DFT results

rhombohedral Cu3VSeS3 [R3m], p-type carriers / r²SCAN + spin-orbit coupling (remark: The undoped crystal's own electrons and holes change the coefficient by 10 μV/K or more up to 10¹⁸ per cm³ at 900 K, and the second set's often at heavier doping and lower temperature too. Those values hang on the gap, and on giving electrons and holes the same relaxation time. r2SCAN usually makes a gap too narrow. HSE06 gives these bands a gap of 1.88 eV) / Seebeck coefficient S at T = 600 K and doping concentration 1e+18 cm⁻³ 680 μV K⁻¹ / Seebeck coefficient S at T = 600 K and doping concentration 1e+19 cm⁻³ 482 μV K⁻¹ / Seebeck coefficient S at T = 600 K and doping concentration 1e+20 cm⁻³ 290 μV K⁻¹ / Seebeck coefficient S at T = 600 K and doping concentration 1e+21 cm⁻³ 123 μV K⁻¹